First-principles data

Compound; Functional; Remark; Thermal conductivity at 300 K from Allen-Feldman theory [W/m-K]; Thermal diffusivity coefficient at 300 K [mm²/s]
amorphous silicon-carbon-nitrogen-hydrogen (35 at.% Si, 11 at.% C, 33 at.% N and 21 at.% H, density 2.278 g/cm³); r²SCAN+rVV10; "a learned potential made the glass; this method failed its lab check; its conductivities tend to be low"; 0.894; 0.494
amorphous Te0.86Sb0.14; r²SCAN+rVV10; "a learned potential made the glass; this method failed its lab check; its conductivities tend to be low"; 0.149; 0.133
amorphous Al0.54Mg0.24Si0.17B0.05O1.47; r²SCAN+rVV10; "a learned potential made the glass; this method failed its lab check; its conductivities tend to be low"; 1.26; 0.539
amorphous C51H49 at 1.626 g/cm³; r²SCAN+rVV10; "a learned potential made the glass; this method failed its lab check; its conductivities tend to be low"; 0.826; 0.453
amorphous Te0.63Si0.29Ga0.08; r²SCAN+rVV10; "a learned potential made the glass; this method failed its lab check; its conductivities tend to be low"; 0.120; 0.110
amorphous silicon aluminum oxynitride (Al/(Si+Al) = 0.35, N/(N+O) = 0.22); r²SCAN+rVV10; "a learned potential made the glass; this method failed its lab check; its conductivities tend to be low"; 1.11; 0.550
amorphous S0.67Si0.33; r²SCAN+rVV10; "a learned potential made the glass; this method failed its lab check; its conductivities tend to be low"; 0.236; 0.203
amorphous As0.31Se0.31S0.27Si0.11; r²SCAN+rVV10; "a learned potential made the glass; this method failed its lab check; its conductivities tend to be low"; 0.144; 0.108
amorphous Sn79Ga21 oxide; r²SCAN+rVV10; "a learned potential made the glass; this method failed its lab check; its conductivities tend to be low"; 0.853; 0.340
amorphous Se0.45Si0.31As0.24; r²SCAN+rVV10; "a learned potential made the glass; this method failed its lab check; its conductivities tend to be low"; 0.170; 0.132
amorphous In58Si25Mg17 oxide; r²SCAN+rVV10; "a learned potential made the glass; this method failed its lab check; its conductivities tend to be low"; 0.701; 0.293
amorphous Ta0.74La0.19Si0.07O2.28; r²SCAN+rVV10; "a learned potential made the glass; this method failed its lab check; its conductivities tend to be low"; 0.657; 0.297
amorphous Al0.54Hf0.25La0.21O1.62; r²SCAN+rVV10; "a learned potential made the glass; this method failed its lab check; its conductivities tend to be low"; 0.854; 0.361